derived from HSE06, and from the study of doping limits (r2SCAN+rVV10, against HSE06's band edges) gives K27 Li4 Na1 Si32 (space group R3, no. 146) an energy difference between the n-type and p-type doping limits of 0.51 eV. derived from HSE06, and from the study of doping limits (r2SCAN+rVV10, against HSE06's band edges) predicts that Be1 In2 Li2 Mg3 Te8 (space group P-4, no. 81) has an energy difference between the n-type and p-type doping limits of 0.64 eV. derived from HSE06, and from the study of doping limits (r2SCAN, against HSE06's band edges) gives Ga4 In2 O9 (space group C2/m, no. 12) an energy difference between the n-type and p-type doping limits of 4.24 eV.